Calculated properties

Q: What does r2SCAN, with independent particles give for PuNiIn5 (space group P4/mmm)?
A: The film's extinction coefficient k at 193 nm is 2.17, the film's refractive index n at 193 nm is 0.96 and the thickness for an optical density of 3 at 193 nm is 52 nm.

Task: estimate the r2SCAN result for A15 V3Sb.
Answer: energy of formation -0.28 eV per atom

Task: estimate the r2SCAN with dielectric-dependent hybrid r2SCAN band edges result for SiO2 on GaAs(001) (remark: a learned potential made the glass; not checked against measurements).
Answer: hole barrier 4.62 eV and photoemission threshold 5.05 eV

Task: estimate the PBEsol result for Sr2Zn2As3 (space group C2/m) (-3.6% biaxial strain in the (001) plane, other dimensions held).
Answer: energy relative to the unstrained cell 29.16 meV/atom and mean in-plane stress, positive in tension -5.748 GPa